DFT results

According to r2SCAN+rVV10, tungsten disulfide (0001) (P6_3/mmc) covered by arsenic(0001) (R-3m), fit 2 has a minimum interfacial distance of 3.36 Å and an interface dipole of 0.112 eV.
According to r2SCAN+rVV10, sodium phosphide (10-10) (P6_3/mmc) covered by silver(111) (Fm-3m), fit 2 has a minimum interfacial distance of 2.72 Å and an interface dipole of 2.27 eV.
At the r2SCAN+rVV10 level, gallium selenide (0001) (P6_3/mmc) covered by LaNi2(111) (Fd-3m) shows a minimum interfacial distance of 2.31 Å and an interface dipole of -2.29 eV.
According to r2SCAN+rVV10, InGaN2(100) (Pmc2_1) [wurtzite (11-20)] covered by rhodium(110) (Fm-3m) has a minimum interfacial distance of 1.96 Å and an interface dipole of 0.52 eV.
According to r2SCAN+rVV10, vanadium pentoxide (001) (P2_1/m) covered by rhodium(111) (Fm-3m) has a minimum interfacial distance of 1.91 Å and an interface dipole of -2.07 eV.
At the r2SCAN+rVV10 level, zinc monoarsenide (100) (Pbca) covered by tantalum disilicide (10-11) (P6_422) shows a minimum interfacial distance of 2.37 Å and an interface dipole of -0.481 eV.
According to r2SCAN+rVV10, Pm-3m Ni3Si(100) on Pnma MoO3(100) has a minimum interfacial distance of 1.86 Å and an interface dipole of -1.49 eV.
At the r2SCAN+rVV10 level, Bi2OS2(001) (P4/nmm) covered by nickel disilicide (110) (Fm-3m) shows a minimum interfacial distance of 2.18 Å.
According to r2SCAN+rVV10, indium nitride (11-20) (P6_3mc) covered by titanium nitride (100) (Fm-3m) has a minimum interfacial distance of 1.87 Å and an interface dipole of -1.61 eV.
At the r2SCAN+rVV10 level, Fm-3m Al(100) on P21/m ZrSe3(001) shows a minimum interfacial distance of 2.58 Å and an interface dipole of -0.620 eV.
According to r2SCAN+rVV10, BaMg2Bi2(0001) (P-3m1) covered by zirconium(0001) (P6_3/mmc) has a minimum interfacial distance of 2.88 Å and an interface dipole of 1.20 eV.
At the r2SCAN+rVV10 level, cadmium sulfide (100) (F-43m) covered by AlInAs2(001) (P-4m2) [zincblende (100)], fit 2 shows a minimum distance across the interface of 2.40 Å.
At the r2SCAN+rVV10 level, Na2PtO2(001) (Immm) covered by terbium arsenide (100) (Fm-3m), fit 2 shows a minimum interfacial distance of 2.38 Å and an interface dipole of 1.93 eV.
According to r2SCAN+rVV10, titanium dioxide (110) (P4_2/mnm) covered by chromium disilicide (10-10) (P6_222) has a minimum interfacial distance of 1.71 Å.
According to r2SCAN+rVV10, sodium sulfide (110) (Fm-3m) covered by platinum(110) (Fm-3m), fit 3 has a minimum interfacial distance of 2.34 Å and an interface dipole of 2.64 eV.
According to r2SCAN+rVV10, P-3m1 Ag2F(10-10) on I41/amd ZrSiO4(110) has a minimum interfacial distance of 2.05 Å and an interface dipole of -0.87 eV.
At the r2SCAN+rVV10 level, scandium oxide (110) (Ia-3) covered by silver(110) (Fm-3m) shows a minimum interfacial distance of 2.40 Å and an interface dipole of 1.11 eV.
According to r2SCAN+rVV10, BaTiSi3O9(0001) (P-6c2) covered by nickel antimonide (0001) (P6_3/mmc) has a minimum interfacial distance of 1.97 Å.
According to r2SCAN+rVV10, P63/mmc Ti3Al(10-10) on F-43m CdSe(110) has a minimum interfacial distance of 2.43 Å and an interface dipole of -0.364 eV.
At the r2SCAN+rVV10 level, silicon(100) (Fd-3m) covered by V2MoO8(100) (Cmm2), fit 2 shows a minimum interfacial distance of 1.71 Å.
According to r2SCAN+rVV10, niobium arsenide (001) (I4_1md) covered by cobalt monosilicide (100) (P2_13) has a minimum interfacial distance of 2.28 Å.
According to r2SCAN+rVV10, lanthanum oxyorthosilicate (010) (P2_1/c) covered by platinum digermanide (101) (Pnnm) has a minimum interfacial distance of 1.91 Å and an interface dipole of 1.47 eV.
According to r2SCAN+rVV10, gallium nitride (110) (F-43m) covered by dysprosium dihydride (111) (Fm-3m) has a minimum interfacial distance of 1.73 Å and an interface dipole of -1.36 eV.
At the r2SCAN+rVV10 level, dicalcium silicide (100) (Pnma) covered by dititanium oxide (10-10) (P-3m1) shows a minimum interfacial distance of 2.59 Å and an interface dipole of 2.07 eV.